{"compound": "rhombohedral TlIn₂NpI₆", "space_group": "R3, No. 146", "method": "r²SCAN+rVV10", "cohesive energy [eV/atom]": 2.98, "density [g/cm³]": 5.23, "formation energy with spin-orbit coupling [eV/atom]": -0.802}
{"compound": "orthorhombic magnesium sesquicarbide", "space_group": "Pnnm, No. 58", "method": "AFQMC", "cohesive energy [eV/atom]": 5.061}
{"compound": "monoclinic CsNpGeI₆", "space_group": "C2, No. 5", "method": "r²SCAN+rVV10", "cohesive energy [eV/atom]": 3.14, "density [g/cm³]": 4.58, "formation energy with spin-orbit coupling [eV/atom]": -1.046}
{"compound": "Sr6GaAl", "space_group": "I4/mmm", "method": "r²SCAN", "cohesive energy [eV/atom]": 2.28, "density [g/cm³]": 3.03}